orthorhombic Co5CuAg6 [Cmmm] by GGA-PBEsol (remark: another spin order may be lower) => magnetic moment 8.66 μB/formula unit